- ScPdPt (space group Cmcm): DFT (r2SCAN) absorption cross section per particle volume (C_abs/V) for a small sphere immersed in water, 400 to 700 nm 15 μm²/μm³, absorption cross section per particle volume (C_abs/V) for a small sphere immersed in water, 700 to 1350 nm 6.0 μm²/μm³
- Ag3Au4Zn2 (space group C2/m): DFT (r2SCAN) absorption cross section per particle volume (C_abs/V) for a small sphere immersed in water, 400 to 700 nm 31 μm²/μm³, absorption cross section per particle volume (C_abs/V) for a small sphere immersed in water, 700 to 1350 nm 1.1 μm²/μm³